crystal & symmetry & theory & result \\
\hline
K$_{11}$Zr$_{26}$N$_{39}$ & P$\bar{1}$ & r2SCAN meta-GGA & cell volume (Z = 1) 1118 Å³ \\
Ti2CuAl8 & P4/mmm & r2SCAN meta-GGA & cell volume (11 atoms) 171.4 Å³; volume per atom 15.58 Å³ \\
Mn$_2$VF$_6$ & P$\bar{3}$1m & DFT (PBE) & cell volume 115.6 Å³; number of formula units Z 1 \\
WMo$_2$ & I4/mmm & EAM (force field) & cell volume (6 atoms) 94.80 Å³ \\
Zr$_3$NiPtAuAl$_3$ & P$\bar{6}$ & r2SCAN meta-GGA & cell volume 156.5 Å³; number of atoms in the cell 9 \\
La3Y2LuSb3Bi3 & Cm & MACE-MPA-0 (machine-learned potential) & cell volume 795.0 Å³; number of formula units Z 2; volume per atom 33.13 Å³ \\
V$_3$Mn$_2$Co & P4/mmm & DFT (PBEsol) & cell volume (Z = 1) 68.91 Å³ \\
Cs$_4$CdP$_2$ & R$\bar{3}$m & r2SCAN+rVV10 & cell volume (hexagonal axes) 927.6 Å³; number of atoms in the cell 21; volume per atom 44.17 Å³ \\
HfSeTe & P3m1 & PBE+D3(BJ) & cell volume (Z = 1) 79.23 Å³ \\
Zn3WO6 & C2 & r2SCAN meta-GGA & cell volume (20 atoms) 231.2 Å³; volume per atom 11.56 Å³ \\
Ca$_3$Au$_2$AgTl$_3$ & P$\bar{6}$2m & DFT (PBEsol) & cell volume 213.9 Å³; number of formula units Z 1; volume per atom 23.76 Å³ \\
K$_2$Sb$_3$Te$_6$ & C2/m & r2SCAN+rVV10 & cell volume (Z = 2) 810.9 Å³ \\